* BiFeInTe4 [Pc]: r2SCAN+rVV10 total magnetic moment per formula unit 0.00 μB
* triclinic MnV2TeO7 [P-1]: r²SCAN magnetic moment 7.00 μB per formula unit
* monoclinic LiGaTeS [Cc]: r²SCAN total magnetic moment per formula unit 0.00 μB
* TaRh6Tl5 [Cmmm]: r²SCAN total magnetic moment per formula unit 0.00 μB
* rhombohedral Ti8C5 [R-3m]: r²SCAN net magnetic moment 0.00 μB/formula unit
* orthorhombic Sr3AgCu2O6 [Cmcm]: r2SCAN+U magnetic moment 0.00 μB/formula unit
* V2Ni3 [Cmcm]: r2SCAN+rVV10 (remark: other calculations of this phase find no net moment) total magnetic moment per formula unit 1.98 μB
* LuCrOS2 [C2/m]: r²SCAN total magnetic moment 3.0 μB per formula unit
* monoclinic KNaCa2W2Re2O16 [P2]: r²SCAN total spin moment 0.00 μB per formula unit
* tetragonal TiCrCN [P4/mmm]: PBE (remark: not the ground state) magnetic moment 2.36 μB/formula unit
* Ca3Al22N24 [P-3m1]: r²SCAN net magnetic moment 0.00 μB per formula unit
* rhombohedral CeLaH4 [R-3m]: r²SCAN (remark: another spin order may be lower) total magnetic moment 1.01 μB per formula unit
* orthorhombic Fe2Co3Pt [Cmmm]: SCAN (remark: another spin order may be lower) magnetic moment 11.74 μB per formula unit
* rhombohedral FeCr2SnO6 [R3]: BEEF-vdW (remark: another spin order may be lower) total magnetic moment 2.0 μB per formula unit
* tetragonal Co3Ag3Sb2 [P4mm]: PBEsol (remark: another spin order may be lower) total spin moment per formula unit 3.75 μB
* La4CoSn [C2/m]: r²SCAN (remark: the magnetic order is undecided) net moment 0.31 μB/formula unit
* orthorhombic Cr6Rh5Pt [Immm]: v2-sregTM (remark: doubtful: the cells may be in different spin or electronic states, so their differences needn't come from the stated change; other calculations of this phase find no net moment) net moment per formula unit 2.45 μB
* cubic NpP [Pm-3m]: rVV10 (remark: another spin order may be lower) total spin moment 3.90 μB per formula unit
* K2AuH2 [I4/mmm]: r2SCAN+rVV10 magnetic moment 0.00 μB/formula unit
* rhombohedral Y5N [R-3m]: r²SCAN net moment per formula unit 0.62 μB
* monoclinic NiP2GeSe6 [C2]: HSE06 (remark: another spin order may be lower) magnetic moment 2.0 μB/formula unit
* monoclinic AgIrF5 [C2/c]: r²SCAN net moment 0.00 μB/formula unit
* orthorhombic LiTlZn2O4 [Pmn21]: r2SCAN+rVV10 magnetic moment 0.00 μB per formula unit
* orthorhombic HoTe3 [Cmcm]: r2SCAN+rVV10 (remark: 4f moments left out) total magnetic moment 0.00 μB/formula unit